- AgGaSe2 (Cm): PBEsol unit cell volume 199.5 Å³, number of formula units Z 2
- Ca4PbO5 (I4/m, No. 87): HSE06 unit cell volume (20 atoms) 293.0 Å³
- TiNbO4 (I-4m2, No. 119): r2SCAN unit cell volume (12 atoms) 148.8 Å³
- HfAu2Ga (P4/mmm, No. 123): r2SCAN unit cell volume 72.28 Å³, number of atoms in the cell 4, volume per atom 18.07 Å³
- K3NaZn2Se4 (Cm): LDA unit cell volume 523.1 Å³, number of formula units Z 2
- WSbO5 (Pnma): PBEsol unit cell volume 467.7 Å³, number of atoms in the cell 28
- K4Sb2O5 (Amm2): PBE unit cell volume 476.4 Å³, number of atoms in the cell 22
- InAl4AsSb4 (R3m, No. 160): PET-OMAD-S (machine-learned potential) unit cell volume (hexagonal axes) 867.5 Å³, number of atoms in the cell 30